Simulation summary

## Fe2MnTi3 in P4/mmm
r2SCAN meta-GGA results
Mn atomic magnetic moment μ(Mn): 1.38 μB
Fe atomic magnetic moment μ(Fe): 0.35 μB

## La8SiBi5 in I-4
r2SCAN+rVV10 results
Si atomic magnetic moment μ(Si): -0.05 μB

## GaMnCrMo in F-43m
r2SCAN meta-GGA results
Mo atomic magnetic moment μ(Mo): -1.11 μB
Cr atomic magnetic moment μ(Cr): 2.85 μB
Mn atomic magnetic moment μ(Mn): 3.47 μB
Ga atomic magnetic moment μ(Ga): -0.06 μB

## Fe2CoZn in P4/mmm
r2SCAN meta-GGA results
Fe atomic magnetic moment μ(Fe): 2.79 μB
Co atomic magnetic moment μ(Co): 1.84 μB
Zn atomic magnetic moment μ(Zn): -0.09 μB

## Ni2Mn in I4_1/amd
r2SCAN meta-GGA results
Mn atomic magnetic moment μ(Mn): 3.56 μB

## NpS2O8 in C2/m
r2SCAN meta-GGA results
Np atomic magnetic moment μ(Np): 2.70 μB

## RbK2PtO2 in Pnnm
r2SCAN meta-GGA results
Pt atomic magnetic moment μ(Pt): 0.40 μB
O atomic magnetic moment μ(O): 0.21 μB

## Na6IrO8 in P-1
r2SCAN meta-GGA results
Ir atomic magnetic moment μ(Ir): 0.77 μB

## PuMgI4 in P2/m
r2SCAN+rVV10 results
Pu atomic magnetic moment μ(Pu): 5.51 μB

## GaCo6Sc12 in Im-3
r2SCAN meta-GGA results
Sc atomic magnetic moment μ(Sc): -0.13 μB
Co atomic magnetic moment μ(Co): 0.81 μB

## PtPdAcO6 in P-31c
r2SCAN meta-GGA results
Pd atomic magnetic moment μ(Pd): 0.07 μB
Pt atomic magnetic moment μ(Pt): 0.23 μB
O atomic magnetic moment μ(O): 0.09 μB

## Ga2IrRhTi2Li2 in P-4m2
r2SCAN meta-GGA results
Ti atomic magnetic moment μ(Ti): 0.49 μB
Ga atomic magnetic moment μ(Ga): 0.04 μB

## ZnRb2CsF6 in P2_1/c
r2SCAN meta-GGA results
Zn atomic magnetic moment μ(Zn): 0.27 μB

## AmCs5O6 in C2/m
r2SCAN meta-GGA results
Am atomic magnetic moment μ(Am): 2.48 μB

## GaVSc2C in P4/mmm
r2SCAN meta-GGA results
V atomic magnetic moment μ(V): 1.34 μB
Ga atomic magnetic moment μ(Ga): -0.12 μB
C atomic magnetic moment μ(C): -0.13 μB

## Fe4CrMo in F-43m
r2SCAN meta-GGA results
Mo atomic magnetic moment μ(Mo): -0.92 μB
Cr atomic magnetic moment μ(Cr): 2.90 μB
Fe atomic magnetic moment μ(Fe): 2.59 μB

## Zn2FeIrO6 in P21/c
r2SCAN+U results
Fe atomic magnetic moment μ(Fe): 3.89 μB
Ir atomic magnetic moment μ(Ir): -0.71 μB

## EuAcPd4 in F-43m
r2SCAN meta-GGA results
Eu atomic magnetic moment μ(Eu): 6.87 μB
Ac atomic magnetic moment μ(Ac): 0.06 μB

## NpNaKBr6 in P-31c
r2SCAN+rVV10 results
Np atomic magnetic moment μ(Np): 2.97 μB

## ScMn7Fe5 in Cm
r2SCAN meta-GGA results
Sc atomic magnetic moment μ(Sc): -0.33 μB

## YbNbB2O6 in R-3
r2SCAN meta-GGA results
Yb atomic magnetic moment μ(Yb): -0.41 μB
Nb atomic magnetic moment μ(Nb): 0.73 μB

## Cu2RhNi3 in C2/c
r2SCAN meta-GGA results
Rh atomic magnetic moment μ(Rh): 0.42 μB
Cu atomic magnetic moment μ(Cu): 0.05 μB

## RhRb4AsCl12 in P4/mmm
r2SCAN+rVV10 results
Rh atomic magnetic moment μ(Rh): 0.16 μB

## MgLaCa in P4/nmm
r2SCAN meta-GGA results
La atomic magnetic moment μ(La): 0.15 μB
Mg atomic magnetic moment μ(Mg): -0.04 μB

## EuLaTe4 in P4mm
r2SCAN+rVV10 results
Eu atomic magnetic moment μ(Eu): 6.72 μB

## Fe4MoTa in P-3m1
r2SCAN meta-GGA results
Ta atomic magnetic moment μ(Ta): -0.36 μB
Mo atomic magnetic moment μ(Mo): 0.24 μB

## FeCrSb in F-43m
r2SCAN meta-GGA results
Cr atomic magnetic moment μ(Cr): 3.41 μB
Fe atomic magnetic moment μ(Fe): -2.59 μB
Sb atomic magnetic moment μ(Sb): -0.05 μB

## ScLaP in P4/nmm
r2SCAN meta-GGA results
La atomic magnetic moment μ(La): 0.24 μB
Sc atomic magnetic moment μ(Sc): 0.19 μB

## Ti6CoN4 in Cmcm
r2SCAN meta-GGA results
Co atomic magnetic moment μ(Co): 0.70 μB

## EuRu2Ge2 in I4/mmm
r2SCAN meta-GGA results
Eu atomic magnetic moment μ(Eu): 6.75 μB
Ru atomic magnetic moment μ(Ru): -0.03 μB

## AuCoSc2 in P4/mmm
r2SCAN meta-GGA results
Sc atomic magnetic moment μ(Sc): -0.12 μB
Co atomic magnetic moment μ(Co): 1.68 μB
Au atomic magnetic moment μ(Au): 0.03 μB

## Ce2UNpN6 in P21/c
r2SCAN meta-GGA results
Ce atomic magnetic moment μ(Ce): 0.78 μB
U atomic magnetic moment μ(U): 0.13 μB
Np atomic magnetic moment μ(Np): 1.21 μB